Computed values

Crystal	Space group	Case	Functional	Remark	Surface energy [J m-2]
La5Au2	C2/c	(111) surface	r2SCAN	perhaps lowered by a distortion	0.86